Simulation summary

Formula, Space group, Theory, Result
KTl3F6, "I4/m, No. 87", r2SCAN, conduction-band effective mass parallel to the ab plane 0.92 m0; electron m* (∥ c) 1.6 m0
LiCeYS4, "Imma, No. 74", r2SCAN+rVV10, electron effective mass along the b axis 24 m0
C28H18N4O2, "P-1, No. 2", r2SCAN+rVV10, electron effective mass at 8° from the b axis 0.63 m0; effective mass of electrons at an angle of 14° to [10−1] 7.7 m0; effective electron mass at 23° to the a* axis 13 m0
LiAsF6 (lithium hexafluoroarsenate), "R-3, No. 148", r2SCAN, conduction-band effective mass parallel to the ab plane 1.3 m0; electron m* (∥ c) 1.1 m0
Sr3YCr2O8, "P1, No. 1", r2SCAN+U, effective mass of electrons in the [1−10] direction 0.92 m0
SrHfS3 (strontium hafnium sulfide), "P2_1/m, No. 11", r2SCAN, electron effective mass along the b axis 0.31 m0; effective mass mn* for electrons 3° away from the a axis 0.52 m0; effective electron mass at 3° to the ab-plane normal 5.1 m0
Ba2Ca2Bi3, "C2/m, No. 12", r2SCAN+rVV10, effective electron mass at 11° to the a* axis 0.42 m0; electron effective mass along the b axis 0.64 m0; electron effective mass in a direction tilted 11 degrees from the c axis 4.7 m0
Na2MgMnO4, "P2/m, No. 10", r2SCAN+U, electron effective mass along the b axis 1.0 m0; effective mass of electrons at an angle of 2° to [101] 2.1 m0; effective mass of electrons at an angle of 2° to [10−1] 14 m0
SrAlF5 (strontium aluminum fluoride), "P2_1/c, No. 14", r2SCAN, effective electron mass at 6° to the a* axis 0.54 m0; electron effective mass along the b axis 0.55 m0; electron effective mass in a direction tilted 6 degrees from the c axis 0.56 m0
CsTlOsO4, "I-4, No. 82", r2SCAN+rVV10, conduction-band effective mass parallel to the ab plane 4.2 m0; electron m* (∥ c) 4.6 m0
Li4IrO5, "P-1, No. 2", r2SCAN, electron effective mass at 5° from the b axis 8.5 m0; effective electron mass at 10° to the ab-plane normal 14 m0; effective mass mn* for electrons 11° away from the a axis 33 m0
K3NpO4(O2), "P2_1/c, No. 14", r2SCAN, me* along a 23 m0